Calculations on PtGa in P213 with r2SCAN (remark: metallic, and in good metals electrons carry most of the heat) yield an electronic thermal conductivity from the Wiedemann–Franz law at 300 K of 26 W m-1 K-1, a B/G ratio of 3.07, a speed of sound (longitudinal) of 4.31 km s⁻¹, a S-wave velocity VS of 2.05 km s⁻¹, a vm of 2.31 km s⁻¹, a Debye temperature of 280 K and a minimum lattice thermal conductivity of 0.77 W m-1 K-1.